First-principles data

Calculations on orthorhombic WAu3 (Pmmn) with PBEsol yield a cell volume V (Z = 2) of 132.3 Å³. With r2SCAN+SOC, we obtain for cubic NbVMo2 (Fm-3m) a unit cell volume (Z = 4) of 248.0 Å³ and a volume per atom of 15.50 Å³. Calculations on 1T-niobium(IV) selenide (P-3m1) with vdW-DF3-opt2 yield a unit cell volume of 64.52 Å³ and a number of atoms in the cell of 3. With OFR2, we obtain for α-zirconium (P63/mmc) a unit-cell volume of 46.70 Å³, a number of atoms in the cell of 2 and a volume per atom of 23.35 Å³. With r2SCAN, we obtain for tetragonal K2Na3LiSb2 (P-4m2) a unit-cell volume (8 atoms) of 219.0 Å³. With r2SCAN+rVV10, we obtain for trigonal BaV3S6Cl2 (P321) a volume of the conventional unit cell (12 atoms) of 250.3 Å³ and a volume per atom of 20.86 Å³. Calculations on monoclinic chromous fluoride (P21/c) with rev-vdW-DF2 yield a unit-cell volume of 79.50 Å³ and a number of formula units Z of 2. With LDA, we obtain for tetragonal SiGe (I-4m2) a cell volume V of 65.28 Å³, a number of atoms in the cell of 4 and a volume per atom of 16.32 Å³. Calculations on monoclinic Cu2InGaO4 (C2/m) with PET-OMAD-S (machine-learned potential) yield a unit cell volume (16 atoms) of 196.3 Å³. Calculations on hexagonal tin(IV) oxide (P6322) with PBEsol yield a unit cell volume of 287.7 Å³ and a number of atoms in the cell of 12. With r2SCAN+D3(BJ), we obtain for tetragonal HfSiSe4 (I41/amd) a cell volume (Z = 4) of 580.7 Å³. Calculations on chalcopyrite silver aluminium diselenide with PET-MAD-S 1.6+D3(BJ) (machine-learned potential) yield a unit cell volume (16 atoms) of 386.3 Å³. With r2SCAN+rVV10, we obtain for tetragonal CaYIr2 (P4/mmm) a unit cell volume of 77.83 Å³ and a number of formula units Z of 1. Calculations on rhombohedral Pb4HgSeTe4 (R3m) with GFN1-xTB (tight binding) yield a unit cell volume (hexagonal axes) of 860.9 Å³ and a number of atoms in the cell of 30. With r2SCAN+D3(BJ)-ATM, we obtain for monoclinic C16H6S6 (C2/c) a cell volume V (112 atoms) of 1424 Å³. With PBEsol, we obtain for monoclinic Ba4N2BrI (C2/m) (remark: doubtful: it relaxed to a cell whose proportions differ from the given one's by over 8%) a volume of the unit cell of 469.1 Å³ and a number of formula units Z of 2.